Computed values

Mg₄S₃Te in #38 by r2SCAN → cell volume V 403.1 Å³, number of formula units Z 2
Pt2TiGe in I4/mmm by r2SCAN → cell volume V (8 atoms) 124.0 Å³
SrIn2As2 in P63/mmc by HSE06+D3 → cell volume V (Z = 2) 270.4 Å³
C18H10O2 in P21/c by r2SCAN+D3(BJ) → cell volume V (60 atoms) 587.5 Å³, volume per atom 9.791 Å³